First-principles data

Crystal, Symmetry, Theory, Mean imaginary part of the interband dielectric function from 800 to 2500 nm
Nb4GeB2P, P-6m2, r²SCAN, 26
Ba2Au3ZnBi4, P-4m2, r2SCAN+rVV10, 24
CaPt2Si3, C2/m, r²SCAN, 31
Hf₃Fe₂In, "P4/mmm, No. 123", r²SCAN, 25
ZrPd₅, "C2/m, No. 12", r²SCAN, 34
TbAl3, R-3m, r²SCAN, 34
Sn₂Ge₄Te₇, "R3̄m, No. 166", r2SCAN+rVV10, 17
NiAl, "Pmmn, No. 59", r²SCAN, 22
RhIr₂, "Immm, No. 71", r²SCAN, 74
Sr2Sc2Bi2S, I4/mmm, r2SCAN+rVV10, 8.2
Nb₅Ge₃C, "P6₃/mcm, No. 193", r²SCAN, 45
ScCu₂Au₈, "C2/m, No. 12", r²SCAN, 46
ThMoB₄, "Cmmm, No. 65", r²SCAN, 21
Ti₄Mn₃Co, "P4/mmm, No. 123", r²SCAN, 36
Hf₆IrSb₂, "P6̄2m, No. 189", r²SCAN, 31
Eu₅Sn₂As₆, "Pbam, No. 55", r2SCAN+rVV10, 11